Simulation summary

Task: estimate the r2SCAN+U result for GaCrNbO6 [P42nm].
Answer: convex hull distance ΔE_hull 67 meV/atom and calculated density 5.52 g/cm3

Task: estimate the r2SCAN result for IrRuSc2 [P4/mmm].
Answer: shear modulus 78.4 GPa, tensile modulus 203 GPa, lateral contraction ratio ν 0.30, calculated density 9.71 g/cm3, K 167 GPa and universal anisotropy index A^U 0.08

Q: What does r2SCAN+rVV10 give for InLaMnSe3 [P2_1/m]?
A: The La 5d electron count per atom (filled states) is 1.8, the La 4f electron count per atom (filled states) is 0.2, the occupied La 4f band center relative to the valence band maximum is -1.77 eV, the Mn 3d electron count per atom (filled states) is 5.4, the occupied Mn 3d band center relative to the valence band maximum is -3.19 eV and the In 5s electron count per atom (filled states) is 1.8.

Q: What does r2SCAN give for Al2BaMg2 [I4/mmm]?
A: The Ba 5p electron count per atom (filled states) is 6.0, the E_F-referenced center of mass of the occupied Ba 5p partial DOS is -13.47 eV, the Al 3p electron count per atom (filled states) is 3.2 and the E_F-referenced center of mass of the occupied Al 3p partial DOS is -1.47 eV.

Task: estimate the HSE06 result for Y on the Ca site (Y_Ca) in B3Ca4LaO10 [Cm] (site multiplicity 4, Wyckoff letter b, coordinates 0, 0.11, 0) (remark: further charges may be stable).
Answer: ε(+/−) − E_v 5.36 eV and E_c − ε(+/−) 0.70 eV

Task: estimate the HSE06 result for an O monovacancy (V_O) in Li3NbO4 [P2/c] (4g site at (0.26, 0.14, 0.02)).
Answer: ε(2+/+) − E_v 3.85 eV and E_c − ε(2+/+) 1.63 eV

Q: What does r2SCAN give for Ni2Si2Y3 [Immm]?
A: The Re ε_r at 633 nm wavelength is -3.8 and the imaginary part of the dielectric function at 633 nm is 14.

Task: estimate the r2SCAN+rVV10 result for amorphous zirconium hafnium tantalum oxide (Hf/(Zr+Hf+Ta) = 0.37, Ta/(Zr+Hf+Ta) = 0.19) (remark: a learned potential made the glass).
Answer: mass density (ρ) 7.570 g/cm3, tensile modulus 134.246 GPa, mean number of nearest neighbours around a cation 6.435, average bond distance 2.101 Å and formation energy E_f -3.557 eV/atom

Q: What does r2SCAN give for In5Pd4Rh [P4/mmm]?
A: The g(E_F) is 0.39 per eV per atom.

Task: estimate the r2SCAN+rVV10 result for Mo2TeSe3 [P-6m2] (at 300 K).
Answer: κ-weighted median phonon group velocity for transport along the most conductive direction 2.2 km s⁻¹ and median τ of heat-carrying phonons along the κ_max direction 30 ps

Q: What does r2SCAN+rVV10 give for the (331) surface of Na2Te [Fm-3m] (ending in Na over Te, from the bulk band edges)?
A: The surface electron affinity χ is 2.16 eV.

Q: What does r2SCAN+rVV10 give for Nb5S8 [P312]?
A: The g(E_F) is 0.28 per eV per atom.

Q: What does r2SCAN give for AlFeMn [P6_3/mmc]?
A: The calculated density is 5.71 g/cm3, the E_hull (compound itself excluded from the hull) is 68 meV/atom, the E_coh per atom is 3.99 eV/atom and the electronic density of states at the Fermi level N(E_F) is 0.27 per eV per atom.

Q: What does r2SCAN+rVV10 give for FrKNaBi [P-3m1]?
A: The effective hole mass parallel to the ab plane is 2.0 m0 and the effective hole mass along the crystallographic c axis is 4.5 m0.

Task: estimate the r2SCAN result for CrFe2 [P-3m1].
Answer: interband contribution to ε_2 at 0.5 eV 42, interband contribution to ε_2 at 0.75 eV 43, interband contribution to ε_2 at 1 eV 48, interband contribution to ε_2 at 1.25 eV 39, interband contribution to ε_2 at 1.5 eV 29 and interband contribution to ε_2 at 2 eV 27

Task: estimate the r2SCAN+rVV10 result for Cl6IrLiRb2 [P-3m1].
Answer: electron band mass 1.40 m0

Q: What does r2SCAN give for Cu3Ge4PdSr2 [P-4m2]?
A: The elastic stiffness constant C11 is 130 GPa, the elastic stiffness constant C12 is 42.0 GPa, the elastic stiffness constant C13 is 66.7 GPa, the elastic stiffness constant C33 is 126 GPa, the elastic stiffness constant C44 is 41.4 GPa and the elastic stiffness constant C66 is 30.7 GPa.

Task: estimate the LDA result for MgNi2O4 [I4_1/a] (ferromagnetic).
Answer: total magnetic moment per atom 0.28 Bohr magnetons per atom

Q: What does HSE06 give for C on the O site (C_O) in amorphous ZnSnO (atomic ratio Zn:Sn:O = 20:20:60) (avg. over sites) (remark: this method failed its lab check; a learned potential made the glass; often metastable)?
A: The ε(0/−) − E_v is 3.18 eV, the E_c − ε(0/−) is -0.68 eV, the ε(−/2−) − E_v is 2.58 eV, the E_c − ε(−/2−) is -0.08 eV, the ε(2+/0) − E_v is 2.89 eV and the E_c − ε(2+/0) is -0.39 eV.

Q: What does r2SCAN+rVV10 give for ClCsI2Sn [Cm]?
A: The convex hull distance ΔE_hull is 35 meV/atom, the E_coh per atom is 2.95 eV/atom, the calculated density is 4.23 g/cm3 and the E_form (SOC) is -1.240 eV/atom.

Task: estimate the r2SCAN result for Ca3Zn8 [Immm].
Answer: Fermi-level DOS projected onto Ca 3d orbitals (per eV per Ca atom) 0.70 and Fermi-level DOS projected onto Zn 3d orbitals (per eV per Zn atom) 0.007

Q: What does r2SCAN+rVV10 give for amorphous aluminum magnesium silicon calcium oxide (Mg/(Al+Mg+Si+Ca) = 0.21, Si/(Al+Mg+Si+Ca) = 0.18, Ca/(Al+Mg+Si+Ca) = 0.06) (remark: a learned potential made the glass)?
A: The mass density (ρ) is 2.967 g/cm3, the tensile modulus is 121.807 GPa, the mean number of nearest neighbours around a cation is 4.529, the average bond distance is 1.874 Å and the formation energy E_f is -3.149 eV/atom.

Q: What does HSE06 give for Ba4RhTi3O12 [P3m1]?
A: The theoretical E_g (one spin channel) is 2.86 eV.

Task: estimate the r2SCAN+rVV10 with HSE06 band edges result for a monoclinic MgWO4(010)/orthorhombic GeSe(100) stack.
Answer: VBO (MgWO4 − GeSe) -2.88 eV and CBO (MgWO4 − GeSe) 0.60 eV